DFT results

| Formula | Functional | Remark | Density [g/cm³] | Young's modulus [GPa] | Mean coordination of the cations | Mean bond length [Å] | Formation energy [eV/atom] |
|---|---|---|---|---|---|---|---|
| a-Ta$_{22}$Nb$_{6.6}$O$_{71.4}$ | r2SCAN+rVV10 | a learned potential made the glass | 6.678 | 93.671 | 5.607 | 1.956 | -2.986 |